Task: estimate the PET-OMat-S (machine-learned potential) result for NiAl2B2 [P4/mbm].
Answer: unit-cell volume 97.46 Å³, number of atoms in the cell 10 and volume per atom 9.746 Å³

Q: What does r2SCAN meta-GGA give for Ti9Al3CN2 [P-3m1]?
A: The volume of the unit cell (15 atoms) is 211.3 Å³.

Task: estimate the DFT-LDA result for TaTiPt2 [P4/mmm].
Answer: conventional cell volume (Z = 1) 62.81 Å³ and volume per atom 15.70 Å³

Q: What does r2SCAN+rVV10 give for lithium hexafluoroplatinate(IV) (Li2PtF6) [P-31m]?
A: The volume of the conventional unit cell (Z = 1) is 101.5 Å³ and the volume per atom is 11.28 Å³.

Q: What does PET-OMat-S+D3(BJ) (machine-learned potential) give for TaNbP2 [Imm2]?
A: The unit-cell volume is 124.4 Å³, the number of formula units Z is 2 and the volume per atom is 15.54 Å³.

Q: What does SevenNet-0+D3(BJ) (machine-learned potential) give for Ga2SeS [R3m]?
A: The cell volume (hexagonal axes) is 275.1 Å³, the number of formula units Z is 3 and the volume per atom is 22.93 Å³.

Q: What does PET-OMat-S (machine-learned potential) give for gallium aluminum nitride (Ga5AlN6) [R3]?
A: The unit cell volume (hexagonal axes) is 416.2 Å³ and the number of atoms in the cell is 36.

Task: estimate the DFT (PBEsol) result for K2SICl3Br2 [Fmm2].
Answer: unit cell volume 1041 Å³, number of atoms in the cell 36 and volume per atom 28.93 Å³